crystal, symmetry, theory, result
SnBi2Te2, #166, r2SCAN, α_sol (flat surface) 40 %; quasi-static Q_LSPR (−ε_1/ε_2) at 350 nm 0.81; optical reflectivity at a wavelength of 350 nm 65 %; visible light transmission (VLT) at 10 nm film thickness 28 %; polarised reflectance contrast ΔR at 350 nm 5 points; second-highest principal plasma energy divided by the highest 0.99
YSbTe, P4/nmm, r²SCAN+rVV10, α_sol (flat surface) 51 %; quasi-static Q_LSPR (−ε_1/ε_2) at 800 nm 0.30
Mg3Hg, P63/mmc, r2SCAN, α_sol (flat surface) 19 %; quasi-static Q_LSPR (−ε_1/ε_2) at 300 nm 3.59; optical reflectivity at a wavelength of 300 nm 84 %; visible light transmission (VLT) at 10 nm film thickness 17 %
GaCdLi, #63, r2SCAN, α_sol (flat surface) 24 %; quasi-static Q_LSPR (−ε_1/ε_2) at 300 nm 1.47; optical reflectivity at a wavelength of 300 nm 73 %; visible light transmission (VLT) at 10 nm film thickness 27 %
Sc2PdPt, Amm2, r2SCAN, α_sol (flat surface) 44 %; quasi-static Q_LSPR (−ε_1/ε_2) at 633 nm 0.10; optical reflectivity at a wavelength of 633 nm 53 %; visible light transmission (VLT) at 10 nm film thickness 29 %; polarised reflectance contrast ΔR at 633 nm 20 points; second-highest principal plasma energy divided by the highest 0.95
Cd2MgCa, #225, r2SCAN, α_sol (flat surface) 26 %; quasi-static Q_LSPR (−ε_1/ε_2) at 350 nm 0.79; optical reflectivity at a wavelength of 350 nm 58 %; visible light transmission (VLT) at 10 nm film thickness 38 %; polarised reflectance contrast ΔR at 350 nm 0 points; second-highest principal plasma energy divided by the highest 1
PdNb9, #166, r²SCAN+rVV10, α_sol (flat surface) 29 %; quasi-static Q_LSPR (−ε_1/ε_2) at 633 nm 0.55; optical reflectivity at a wavelength of 633 nm 69 %; visible light transmission (VLT) at 10 nm film thickness 19 %; polarised reflectance contrast ΔR at 633 nm 8 points; avg. imaginary dielectric constant from band-to-band transitions (800–2500 nm) 78.5
tantalum carbide (TaC), #194, r2SCAN, α_sol (flat surface) 42 %; quasi-static Q_LSPR (−ε_1/ε_2) at 800 nm 0.00; optical reflectivity at a wavelength of 800 nm 57 %; visible light transmission (VLT) at 10 nm film thickness 18 %; polarised reflectance contrast ΔR at 800 nm 2 points; second-highest principal plasma energy divided by the highest 1